Computed values

Task: estimate the PBEsol result for FeZn2 (Pnma).
Answer: conventional cell volume (Z = 4) 150.5 Å³

Task: estimate the MS0 result for Mg3Cu2In (P4/mmm).
Answer: cell volume 105.1 Å³ and number of formula units Z 1

Task: estimate the r²SCAN result for Cd2SSe (P4/mmm).
Answer: cell volume V 86.86 Å³ and number of atoms in the cell 4

Task: estimate the PBEsol result for Au7Mn2 (P-31m) (remark: not the ground state).
Answer: cell volume V 148.6 Å³ and number of formula units Z 1

Task: estimate the PBEsol result for Ti3SnO8 (Immm).
Answer: cell volume (Z = 2) 259.3 Å³

Q: What does r²SCAN give for Mn6Fe2Co (Amm2)?
A: The cell volume V (Z = 4) is 464.4 Å³.

Task: estimate the PET-OMat-S (machine-learned potential) result for Cr6AlSi (P4/mmm).
Answer: unit-cell volume (8 atoms) 99.76 Å³

Q: What does r²SCAN+U give for WMoO6 (P2_1/c)?
A: The conventional cell volume (32 atoms) is 425.6 Å³ and the volume per atom is 13.30 Å³.

Q: What does r²SCAN+rVV10 give for C6H8Mn3O10P2 (P2_1/c)?
A: The volume of the unit cell (58 atoms) is 671.1 Å³.

Q: What does r²SCAN give for MgYAu2 (Fm-3m)?
A: The conventional cell volume is 327.4 Å³, the number of formula units Z is 4 and the volume per atom is 20.46 Å³.

Q: What does rVV10 give for alpha-La2S3?
A: The volume of the unit cell is 512.8 Å³ and the number of atoms in the cell is 20.

Task: estimate the PET-OMat-S (machine-learned potential) result for In5P3S3 (Pmm2).
Answer: cell volume V 304.1 Å³ and number of atoms in the cell 11

Q: What does PBE give for Fe2Co3Au3 (Pmmm)?
A: The unit cell volume is 111.0 Å³, the number of atoms in the cell is 8 and the volume per atom is 13.88 Å³.

Q: What does r²SCAN give for Pd9Pb (Cmmm)?
A: The cell volume V (Z = 2) is 313.6 Å³.

Task: estimate the HSE06+D3 result for K2Mo3O10 (C2/c).
Answer: cell volume V 944.4 Å³ and number of formula units Z 4

Task: estimate the r²SCAN result for MgHf3Mo (P3).
Answer: unit-cell volume (75 atoms) 1568 Å³

Q: What does r²SCAN+U give for Ac2Ni2O5 (Pbam)?
A: The unit cell volume is 242.5 Å³ and the number of formula units Z is 2.

Q: What does r²SCAN+D3(BJ) give for Sr3MgO (Pm-3m)?
A: The cell volume is 147.6 Å³, the number of formula units Z is 1 and the volume per atom is 29.51 Å³.

Q: What does r²SCAN give for LaMg4Ir (P3221)?
A: The volume of the conventional unit cell (54 atoms) is 1248 Å³.

Q: What does PET-OMAD-S (machine-learned potential) give for La2WO6 (Ccce)?
A: The volume of the unit cell (Z = 4) is 559.9 Å³.

Q: What does r²SCAN give for HgInPSe (Pmn2_1)?
A: The cell volume V is 218.8 Å³, the number of formula units Z is 2 and the volume per atom is 27.35 Å³.

Q: What does PET-OMat-S (machine-learned potential) give for MgAgGaS3 (Cm)?
A: The unit cell volume is 270.1 Å³ and the number of formula units Z is 2.

Task: estimate the MACE-MPA-0 (machine-learned potential) result for In3AlNAs3 (P3m1).
Answer: cell volume V (8 atoms) 192.6 Å³

Task: estimate the r²SCAN result for BiF (P-3m1).
Answer: unit cell volume (12 atoms) 265.8 Å³